Simulation summary

1. Ba5In4Te4S7 in Imm2, at 300 K: r2SCAN+rVV10 median speed (heat carriers along the worst direction) 1.2 km/s, median lifetime (heat carriers along the worst direction) 16 ps
2. monoclinic MgSn(PO₄)₂ in C2/m, at 600 K: r²SCAN median speed (heat carriers along the worst direction) 2.0 km/s, median lifetime (heat carriers along the worst direction) 3.0 ps
3. orthorhombic BeB₂C₂ in Pmmn, at 600 K: r²SCAN median speed (heat carriers along the worst direction) 5.1 km/s, median lifetime (heat carriers along the worst direction) 6.8 ps
4. α-As₂Te₃, at 300 K: r2SCAN+rVV10 median speed (heat carriers along the worst direction) 1.0 km/s, median lifetime (heat carriers along the worst direction) 23 ps
5. trigonal LiCrS₂ in P-3m1, at 300 K: r²SCAN median speed (heat carriers along the best direction) 3.0 km/s, median lifetime (heat carriers along the best direction) 6.6 ps